Calculated properties

At the PET-OMat-S (machine-learned potential) level, CoCuAl2 [Cmme] shows a lowest optical-branch frequency at the BZ center (negative for an imaginary mode) of 108.4 cm^-1. At the DFT-r2SCAN level, Cu₂YbLa₃O₈ [P4mm] shows an electron mass m* in the basal (ab) plane of 0.52 m_e. When ZrSiO4 (phase not stated) is measured, the band gap is 6.5 eV (approximate). At the HISS+SOC level, ZrSiO₄ [P4/nbm] shows a computed energy gap of 6.02 eV. According to DFT-r2SCAN, Ti₃Zr₄ [P6₃/m] has an electric field gradient (EFG) V_zz at titanium nuclei of -1.87 ×10²¹ V/m², an electric field gradient asymmetry η at the titanium nucleus of 0.50, a modulus of the titanium nuclear quadrupole coupling e²Qq/h of 11.1 MHz and a highest nuclear quadrupole resonance frequency of titanium of 2.33 MHz. According to r2SCAN and r2SCAN+rVV10, InBiS₃ [Pnma] has a max. polar LO freq. of 313 cm^-1. According to r2SCAN shifted to the HSE06 gap, Nb₂NpO₈ [C2/m] has a refractive index n_b at 589 nm of 2.15, a refractive index at 589 nm at 44° to the c axis of 2.21 and a RI at 589 nm (vibration direction 32° from a) of 2.32. According to r2SCAN+SOC, electrons in the conduction band of Cd₄TeSe₃ [R3m] (remark: The undoped crystal's own electrons and holes change the coefficient by 10 μV/K or more up to 10¹⁸ per cm³ at 600 K and up to 10¹⁹ at 900 K, and the second set's often at heavier doping and lower temperature too. Those values hang on the gap, and on giving electrons and holes the same relaxation time. r2SCAN usually makes a gap too narrow. HSE06 gives these bands a gap of 0.63 eV) has a S (600 K, doping 1e+18 cm⁻³) of -222 uV/K and a S (600 K, doping 1e+19 cm⁻³) of -122 uV/K. At the r2SCAN+rVV10 level, the (001) surface of DyCl3 [Cmcm] (ending in Cl over DyCl) shows an outward displacement of the outermost Cl atoms relative to the slab centre of 0.08 Å.